formula & space group & case & method & remark & result \\
\hline
Ti2CuAl & P21/m & -2.4% uniaxial strain along [100] & PBEsol & - & volume 14.8 Å³/atom \\
VCl3·6H2O & P21/c & - & r²SCAN+U+rVV10 & - & mean Bader charge (V) 1.98 e; mean Bader charge (O) -1.25 e; mean Bader charge (H) 0.64 e; mean Bader charge (Cl) -0.71 e \\
orthorhombic MgZn$_{4}$S$_{4}$Se(100) surface & Imm2, no. 44 & d$_{slab}$ = 3.9 Å & BEEF-vdW & doubtful: it includes the strain energy of another functional's geometry & surface energy 0.39 J/m2 \\
monoclinic CaSe$_{2}$O$_{5}$ & C2/c, no. 15 & neutral O vacancy defect (Vac$_{O}$) (site 3 of 3), 32-site supercell, all Δμ = 0 relative to the elemental phases & HSE06 & - & formation energy 2.20 eV \\
Y2MnIr4Ga3 & P-4m2 & - & r2SCAN & - & states at the Fermi level 0.36 per eV per atom \\
tetragonal Ba$_{5}$Zn$_{4}$Ga & P4/mmm, no. 123 & - & r2SCAN & - & states at the Fermi level per eV per atom of its element (Ba 5d) 0.79; states at the Fermi level per eV per atom of its element (Zn 3d) 0.005; states at the Fermi level per eV per atom of its element (Ga 4s) 0.042; states at the Fermi level per eV per atom of its element (Ga 4p) 0.78 \\
hexagonal Al$_{7}$C$_{3}$N$_{3}$(10$\bar{1}$1) surface & P6$_{3}$mc, no. 186 & C-terminated, with Al and N beneath & r2SCAN & - & work function 4.37 eV \\
I41/amd Sn(101) on F-43m BAs(111)B & - & - & r²SCAN+rVV10 & this method failed a lab check: work of separation & work of separation 1.47 J/m² \\
VGaO3 & R3c & - & HSE06 & - & calculated band gap 2.80 eV \\
hexagonal Ba$_{3}$Mn$_{2}$HfO$_{9}$ & P6$_{3}$/mmc, no. 194 & - & HSE06 & - & calculated least direct gap 3.93 eV; calculated band gap with spin-orbit coupling 3.92 eV \\
Gd2SiO5 & C2/c & at 300 K & r2SCAN & - & lattice thermal conductivity within one 100 nm grain (a) 2.0 W/(m K); lattice thermal conductivity within one 100 nm grain (b) 2.3 W/(m K); lattice thermal conductivity within one 100 nm grain (c) 2.2 W/(m K) \\
tetragonal MgIn$_{2}$SnAs$_{4}$ & I$\bar{4}$2m, no. 121 & external pressure of 1 GPa & SCAN+rVV10 & - & volume 27.2 Å³/atom \\
tetragonal BaSbF$_{5}$ & P4/nmm, no. 129 & - & r²SCAN+rVV10 & without LO-TO splitting & highest zone-center phonon frequency 474 cm-1 \\
GaN & - & Zn–Al complex (Zn$_{Ga}$–Al$_{Ga}$) & r2SCAN & - & transition level above valence band (0/-1) 0.18 eV \\
cubic Li$_{2}$PtBr$_{6}$ & Fm$\bar{3}$m, no. 225 & - & rSCAN & doubtful: it includes the strain energy of another functional's geometry & formation energy -0.91 eV/atom \\
monoclinic Mg$_{2}$Pt$_{3}$O$_{8}$ & C2/m, no. 12 & F-for-O substitution (F$_{O}$), Wyckoff position 4i (0.4, 0, 0.63), chemical potentials set by the decomposition products & r²SCAN with HSE06 band edges & further charges may be stable & formation energy with Fermi level in mid gap 2.21 eV \\